| compound | symmetry | method | result |
|---|---|---|---|
| LaY3N4 | P2/c | DFT-r2SCAN | hole mass (along b) 0.58 m_e; hole mass (along [101]) 0.61 m_e; hole mass (along [10−1]) 0.70 m_e |
| monoclinic Tl3LaNp2S6 | C2/m, No. 12 | r²SCAN+rVV10 | hole mass (along b) 7.5 m_e; hole mass (at 9° from a) 10 m_e; hole mass (at 9° from the normal to the ab plane) 44 m_e |
| KNaFe2Cl8 | C2/m | r²SCAN+U+rVV10 | hole mass (along b) 3.9 m_e; hole mass (normal to the bc plane) 6.9 m_e; hole mass (along c) 25 m_e |
| monoclinic Cs2Rb4Zn2O5 | C2/m, No. 12 | DFT-r2SCAN | hole mass (along [101]) 12 m_e; hole mass (along b) 14 m_e; hole mass (at 2° from [10−1]) 41 m_e |
| BeAsH | Pmc21 | DFT-r2SCAN | hole mass (along a) 0.32 m_e; hole mass (along b) 0.48 m_e; hole mass (along c) 2.1 m_e |
| monoclinic In2ZrS3 | P21/m, No. 11 | r²SCAN+rVV10 | hole mass (at 3° from c) 0.17 m_e; hole mass (along b) 1.1 m_e; hole mass (at 3° from the normal to the bc plane) 1.2 m_e |
| monoclinic CoRhF6 | C2, No. 5 | r²SCAN+U | hole mass (at 8° from [101]) 3.8 m_e; hole mass (along b) 9.9 m_e; hole mass (at 5° from [10−1]) 19 m_e |
| monoclinic KCo2Cr3S8 | C2/m, No. 12 | DFT-r2SCAN | hole mass (at 9° from c) 3.0 m_e; hole mass (along b) 3.2 m_e; hole mass (at 9° from the normal to the bc plane) 6.8 m_e |
| monoclinic PbRuF5 | C2/c, No. 15 | DFT-r2SCAN | hole mass (along c) 2.3 m_e; hole mass (normal to the bc plane) 41 m_e |
| rhombohedral NbSeS | R3m, No. 160 | r²SCAN+rVV10 | hole mass (in the ab plane) 2.2 m_e; hole mass (along c) 21 m_e |
| orthorhombic Ag3NbTe2S2 | Cmm2, No. 35 | r²SCAN+rVV10 | hole mass (along a) 0.38 m_e; hole mass (along c) 0.67 m_e; hole mass (along b) 0.85 m_e |
| orthorhombic AgInSeS | I212121, No. 24 | r²SCAN+rVV10 | hole mass (along c) 0.44 m_e; hole mass (along b) 0.95 m_e; hole mass (along a) 0.98 m_e |